GGA-PBE gives tetragonal GaYN2 (P-4m2, tetragonal) a unit-cell volume (4 atoms) of 59.81 Å³.